Simulation summary

- Ti2TaMoRh2 (P4mm, no. 99), using the Ti2TaMoCu2 cell parameters: BLYP density of states within about 0.2 eV of the Fermi level 1.006 states/eV per atom